Computed values

Q: What does r2SCAN+U give for CeBi2O4Br [P4/mmm]?
A: The magnetization M is 0.0 μB per atom.

Q: What does r²SCAN give for RhNbO4 [P2/c]?
A: The max. phonon frequency is 783 1/cm, the mean vibrational frequency is 390 1/cm, the Debye temperature from the mean phonon frequency is 748 K, the max. phononic bandgap width is 0 1/cm, the zero-point vibrational energy is 72.5 meV/atom and the specific heat at constant volume at 298 K is 0.424 J/g·K.

Q: What does r²SCAN give for Ba2AuScO4 [P4/mmm] (at 300 K)?
A: The percentage ratio of third-order to harmonic forces under classical thermal sampling is 17, the four-phonon percentage of the total scattering rate of heat-carrying phonons is 12 and the tunnelling contribution as a percentage of thermal conductivity is 8.

Q: What does r2SCAN+D3(BJ) give for Sb2SSeTe [C2/m] (ε_biax = -3% in the (100) plane)?
A: The energy difference ΔE with respect to the unstrained lattice is 16.08 meV/atom and the avg. in-plane stress (+ = tension) is -3.139 GPa.

Task: estimate the r²SCAN result for FeHf8Te6 [Pmmn].
Answer: shortest Fe–Hf bond length 2.59 Å and shortest Hf–Te bond length 2.85 Å

Task: estimate the r²SCAN result for BaMgIrGa2 [P4/mmm].
Answer: product of resistivity and electron mean free path along the least favourable axis 31.0 ×10⁻¹⁶ Ω m² and transport spin polarization 15 %

Q: What does HSE06 with spin–orbit coupling give for negative charge carriers (e⁻) in GaAl2N3 [Cc]?
A: The Seebeck coefficient (1e+18 cm⁻³ doping, 900 K) is -623 uV/K, the Seebeck coefficient (1e+19 cm⁻³ doping, 900 K) is -425 uV/K, the Seebeck coefficient (1e+20 cm⁻³ doping, 900 K) is -234 uV/K and the Seebeck coefficient (1e+21 cm⁻³ doping, 900 K) is -83 uV/K.

Q: What does r2SCAN+rVV10 shifted to the HSE06 gap give for C24H8O6 [P21/c]?
A: The long-wavelength refractive index is 2.35, the ion-clamped dielectric constant is 5.52, the index of refraction n for 589 nm light is 1.93, the zero-frequency electronic birefringence Δn(0) is 1.115, the birefringence (λ = 589 nm) is 0.735 and the optical absorption edge at 1 μm⁻¹ (direct transitions only) is 1.61 eV.

Q: What does r²SCAN give for Ca2GaGeN [P21/m]?
A: The Pugh's ductility index (B/G) is 1.43, the longitudinal acoustic velocity is 5.51 km s⁻¹, the transverse speed of sound is 3.32 km s⁻¹, the Debye velocity is 3.67 km s⁻¹, the Debye temperature is 401 K and the minimum lattice thermal conductivity is 0.91 W/mK.

Task: estimate the r2SCAN+rVV10 result for Co3In2P4 [Pmc21].
Answer: magnetization M 0.0 μB per atom

Q: What does r²SCAN give for ordered Ca3In0.5Ga0.5 [I4/mmm] (remark: metallic, and in good metals electrons carry most of the heat)?
A: The Pugh's ductility index (B/G) is 1.50, the longitudinal acoustic velocity is 4.27 km s⁻¹, the transverse speed of sound is 2.53 km s⁻¹, the Debye velocity is 2.81 km s⁻¹, the Debye temperature is 256 K and the minimum lattice thermal conductivity is 0.49 W/mK.

Q: What does rev-vdW-DF2 give for In2H2SeS [P-1] (superlattice, 2/2 stacking)?
A: The electron effective mass is 0.27 m_e.

Task: estimate the r2SCAN shifted to the HSE06 gap result for Fr2KPbF6 [Fm-3m].
Answer: 589 nm absorption coefficient due to k-conserving transitions 0.00 per μm and ideal PCE at 0.5 μm absorber thickness (direct transitions only) 4.0 %

Q: What does r²SCAN give for Ni5Pt3(110) [P4/mmm]?
A: The electron work function is 4.7 eV.

Task: estimate the r2SCAN+rVV10 result for RhBi2 [P-1].
Answer: stiffness coefficient c24 -6.4 GPa, stiffness coefficient c25 -3.0 GPa, stiffness coefficient c26 -16.9 GPa, stiffness coefficient c34 -5.9 GPa, stiffness coefficient c35 -21.3 GPa and stiffness coefficient c36 -2.3 GPa

Task: estimate the rVV10 result for a freestanding sheet of α-RuI3 [R-3] (3L).
Answer: cleaving energy 0.4 J/m^2

Task: estimate the r²SCAN result for CoRh4ZnGa2 [P4/mmm].
Answer: average Bader volume of Co 10.2 Å3, average Bader volume of Rh 16.0 Å3, average Bader volume of Zn 10.2 Å3 and average Bader volume of Ga 10.9 Å3

Task: estimate the GGA-PBEsol result for Hf2CN [Pmmn].
Answer: N(E) within ~0.2 eV of E_F 0.191 states/eV per atom

Q: What does r²SCAN give for Y4N3 [I4/mmm]?
A: The calculated bandgap energy is 0.0 eV.

Q: What does r2SCAN shifted to the HSE06 gap give for NaSm3Ti2Sb2O14 [C2/m]?
A: The long-wavelength refractive index is 2.04, the ion-clamped dielectric constant is 4.16, the index of refraction n for 589 nm light is 2.09, the zero-frequency electronic birefringence Δn(0) is 0.063, the birefringence (λ = 589 nm) is 0.071 and the Abbe value is 29.

Q: What does HSE give for AlB2-type ScB2 [P6/mmm] (-1.5% uniaxial strain along [0001])?
A: The lowest optical phonon frequency at Γ (imaginary shown as negative) is 439.3 1/cm.

Q: What does r2SCAN+rVV10 give for MnGeOSe [P4/nmm]?
A: The mean Bader charge on manganese atoms is 1.25 e, the mean Bader charge on germanium atoms is 1.06 e, the mean Bader charge on oxygen atoms is -1.26 e and the mean Bader charge on selenium atoms is -1.05 e.

Q: What does r2SCAN with HSE06 band edges give for the F_O defect in SrZn2(AsO4)2 [P21/c] (4e site (0.42, 0.21, 0.57))?
A: The zero-phonon line energy E_ZPL for capture of a hole by the defect with charge -1 is 2.96 eV, the Franck-Condon shift d_FC for capture of a hole by a center of charge -1 is 1.31 eV, the mean energy of the phonons coupled to hole capture by a centre of charge -1 is 43 meV, the lower bound to the Huang-Rhys S factor for hole capture at a centre in charge state -1 is 30.8, the classical energy barrier for hole capture by multiphonon emission at charge -1 is 0.52 eV and the vertical emission energy for radiative hole capture by the -1 state is 1.65 eV.

Task: estimate the HSE result for Ag2Al2SeS3 [C2].
Answer: calculated E_g^dir 2.96 eV

Task: estimate the r2SCAN+rVV10 with HSE06 band edges result for rhombohedral LaCuO2(01-12)/cubic SrF2(110).
Answer: valence band lineup (LaCuO2 measured from SrF2) 4.26 eV and conduction band lineup (LaCuO2 measured from SrF2) -1.00 eV

Task: estimate the r²SCAN result for Y4TeSeS2 [P2/m].
Answer: real part of the dielectric constant at a wavelength of 633 nm -4.1 and imaginary permittivity ε″ at 633 nm 11

Q: What does r2SCAN with HSE06 band edges give for a Be5Au contact on Si(001) (remark: this method failed its lab check)?
A: The barrier height Φ_Bn is 0.54 eV and the barrier height Φ_Bp is 0.58 eV.

Task: estimate the HSE06 with spin–orbit coupling result for negative charge carriers (e⁻) in BaSnF4 [P4/nmm].
Answer: Seebeck coefficient (1e+18 cm⁻³ doping, 300 K) -564 uV/K, Seebeck coefficient (1e+19 cm⁻³ doping, 300 K) -366 uV/K, Seebeck coefficient (1e+20 cm⁻³ doping, 300 K) -170 uV/K and Seebeck coefficient (1e+21 cm⁻³ doping, 300 K) -28 uV/K

Q: What does r2SCAN+rVV10 give for Li2Tl3AgIn6Se12 [Cm]?
A: The E_form is -0.7 eV atom⁻¹.

Q: What does r2SCAN+U give for GaCr2VO6 [R3]?
A: The effective mass of electrons in the (001) plane is 14 m_e.

Q: What does r2SCAN+U shifted to the HSE06 gap give for K3CeV2O8 [P-3m1]?
A: The long-wavelength refractive index is 1.79, the ion-clamped dielectric constant is 3.20, the index of refraction n for 589 nm light is 1.82, the zero-frequency electronic birefringence Δn(0) is 0.067, the birefringence (λ = 589 nm) is 0.071 and the optical absorption edge at 1 μm⁻¹ (direct transitions only) is 5.65 eV.

Task: estimate the r²SCAN result for Rb2GeO2S [P-1].
Answer: m_e* (20° from [1−10]) 0.37 m_e, m_e* (13° from [111]) 0.46 m_e and m_e* (20° from [01−1]) 0.48 m_e